Simulation summary

half-Heusler TaFeSb in F-43m, cubic by r2SCAN => static dielectric constant 34.2
zinc-blende MgSe, ε_biax = +3% in the (001) plane, all other strains zero by r2SCAN => static dielectric constant 7.1